1. Ba₂Ga₃Ge (P6/mmm): WC cell volume (Z = 2) 331.4 Å³, volume per atom 27.62 Å³
2. PdPbS₄ (C2/m): optB86b-vdW cell volume (12 atoms) 251.5 Å³
3. Li₄TeO₅ (P-1): GGA-PBEsol cell volume (Z = 2) 183.2 Å³, volume per atom 9.159 Å³
4. KNaPtC2 (P63mc): r²SCAN cell volume 211.1 Å³, number of formula units Z 2, volume per atom 21.11 Å³